Simulation summary

## U<sub>2</sub>O<sub>3</sub>Cl<sub>4</sub> [P2/m]
r²SCAN+rVV10 results
mass density: 5.07 g cm⁻³
energy relative to competing phases: 10 meV atom⁻¹
atomisation energy per atom: 5.61 eV/atom

## Lu3In3SnTe7 [R3]
r²SCAN+rVV10 results
cell volume per atom: 31.9 Å3/atom

## ZnHfAs<sub>2</sub> [P3m1]
r²SCAN+rVV10 results
magnetic moment per atom: 0.00 Bohr magnetons per atom

## ScO<sub>2</sub>H [R3m]
r²SCAN+rVV10 results
mass density: 3.11 g cm⁻³
energy relative to competing phases: 45 meV atom⁻¹
atomisation energy per atom: 5.88 eV/atom
expt.: ScO2H (orthorhombic, Cmcm): density = 3020 kg/m³

## CrKAs<sub>2</sub>S<sub>7</sub> [C2]
r2SCAN results
E<sub>form</sub>: -0.51 eV/atom

## ZrSiTe [P4/nmm]
r²SCAN+rVV10 results
mass density: 6.12 g cm⁻³
atomisation energy per atom: 5.35 eV/atom
total DOS at the Fermi energy: 0.208 per eV per atom
expt.: density = 6.309 g/cm³ (tetragonal, X-ray density from lattice parameters)

## NbSc<sub>2</sub>LiC<sub>2</sub> [P6<sub>3</sub>/mmc]
r2SCAN results
bulk modulus K: 69 GPa

## K4I3Cl [Pm-3m]
PBEsol results
one-third of the trace of the high-frequency dielectric tensor: 2.793
long-wavelength index of refraction (isotropic average): 1.671
birefringence (n<sub>e</sub> − n<sub>o</sub>): 0.000